DFT results

PET-OMAD-S (machine-learned potential) gives monoclinic ordered CdSe0.4Te0.6 (Cm) a unit-cell volume (20 atoms) of 633.3 Å³.
MACE-MPA-0+D3(BJ) (machine-learned potential) gives 24R-SiC (R3m) a unit cell volume (hexagonal axes, 48 atoms) of 496.6 Å³.
RPBE predicts that copper (Cu) has a unit-cell volume of 49.46 Å³, a number of atoms in the cell of 4 and a volume per atom of 12.36 Å³.
MACE-MPA-0 (machine-learned potential) predicts that orthorhombic HfNbO4 (Pmmn) has a unit cell volume of 133.6 Å³, a number of atoms in the cell of 12 and a volume per atom of 11.13 Å³.
DFT-PBEsol predicts that tetragonal Mg2La2Bi2O (I4/mmm) has a cell volume (Z = 2) of 335.3 Å³.
DFT (r2SCAN) predicts that rhombohedral aluminium monoxycarbide (Al2CO) (R-3m) has a unit-cell volume (hexagonal axes) of 237.0 Å³ and a number of atoms in the cell of 24.
PET-OMAD-S (machine-learned potential) predicts that rhombohedral HfTiC (R3m) has a unit-cell volume (hexagonal axes, 9 atoms) of 130.8 Å³.
r²SCAN+rVV10 predicts that tetragonal Sc5Zn4Al (P4/mmm) has a unit cell volume (Z = 1) of 184.5 Å³ and a volume per atom of 18.45 Å³.
DFT-PBEsol predicts that triclinic MgPbSeS (P1) (remark: doubtful: it relaxed to a cell whose proportions differ from the given one's by over 8%) has a unit cell volume (Z = 2) of 199.3 Å³ and a volume per atom of 24.92 Å³.
optB88-vdW gives D023 hafnium trialuminide (I4/mmm) a unit cell volume of 274.7 Å³ and a number of atoms in the cell of 16.
hybrid DFT (HSE06) gives trigonal MnBi2O6 (P-31m) (remark: not the ground state; doubtful) a volume of the conventional unit cell (9 atoms) of 119.7 Å³.
PET-OMat-S (machine-learned potential) predicts that Na4HgP2 (R-3m) has a conventional cell volume (hexagonal axes, Z = 3) of 560.1 Å³.